Simulation summary

vacancy-ordered double perovskite PdCs2Cl6 by GGA-PBE => cell volume V 1178 Å³, number of atoms in the cell 36, volume per atom 32.73 Å³
monoclinic IrCo2Mo2Si4 (Cm, #8) by GGA-PBEsol => unit cell volume 257.7 Å³, number of atoms in the cell 18
trigonal SnBiTe3 (P-31m, #162) by r2SCAN+rVV10 => unit cell volume 361.4 Å³, number of atoms in the cell 10, volume per atom 36.14 Å³
tetragonal TcLiO2F4 (P-421m, #113) by r2SCAN+rVV10 => unit cell volume 186.2 Å³, number of atoms in the cell 16, volume per atom 11.64 Å³
Cd2Pb2AsP2Sb (C2) by GGA-PBEsol => conventional cell volume 468.9 Å³, number of atoms in the cell 16, volume per atom 29.30 Å³
Tl2HgF4 (P4/mmm) by r²SCAN => unit cell volume (7 atoms) 126.1 Å³
hexagonal Al3In2ZnY3 (P-62m, #189) by SevenNet-l3i5 (machine-learned potential) => unit cell volume 201.3 Å³, number of atoms in the cell 9, volume per atom 22.36 Å³
rhombohedral Fe3O4 (R-3, #148) by HSE => cell volume (hexagonal axes) 1745 Å³, number of formula units Z 18
hexagonal NiRhTa (P63/mmc, #194) by r²SCAN => cell volume (6 atoms) 83.12 Å³
Co2Zr3B2N3 (I4/mmm) by r²SCAN => unit cell volume (20 atoms) 212.0 Å³, volume per atom 10.60 Å³
orthorhombic Cd2Mg2TeSe3 (Fmm2, #42) by r²SCAN => volume of the conventional unit cell 932.6 Å³, number of formula units Z 4, volume per atom 29.14 Å³
orthorhombic NiCoIrTi (Pmmm, #47) by TPSS => unit cell volume 49.84 Å³, number of formula units Z 1
Pd3Sb (Pmma) by r²SCAN => unit cell volume 259.5 Å³, number of formula units Z 4
L12 Al3Pu by r2SCAN-L (remark: not the ground state) => cell volume V 77.57 Å³, number of formula units Z 1, volume per atom 19.39 Å³
rhombohedral Pt6NiBa2P (R-3m, #166) by r²SCAN => volume of the unit cell (hexagonal axes, Z = 3) 621.0 Å³
tetragonal CuRh2W (I4/mmm, #139) by BEEF-vdW => volume of the conventional unit cell 113.0 Å³, number of atoms in the cell 8
Ba2HgAs2 (Pmma) by r2SCAN+rVV10 => volume of the conventional unit cell (Z = 2) 326.8 Å³, volume per atom 32.68 Å³
orthorhombic ZnCdSi4O10 (Amm2, #38) by r²SCAN => conventional cell volume (32 atoms) 321.5 Å³
Ruddlesden-Popper Ti2Ca3O7 by HSE => cell volume V 568.8 Å³, number of atoms in the cell 48
tetragonal SnTa2 (P4/nmm, #129) by r2SCAN+rVV10 => cell volume (6 atoms) 114.8 Å³
hexagonal Mg5Sc (P-62m, #189) by r²SCAN => cell volume V 137.7 Å³, number of formula units Z 1
hexagonal AuSrSi (P-6m2, #187) by r²SCAN => unit-cell volume 73.62 Å³, number of formula units Z 1
tetragonal AlZn4La5 (P4/mmm, #123) by r2SCAN+SOC => cell volume V (10 atoms) 267.2 Å³
orthorhombic Al4Ni2Ta3 (C222, #21) by SevenNet-l3i5 (machine-learned potential) => unit cell volume (18 atoms) 279.4 Å³, volume per atom 15.52 Å³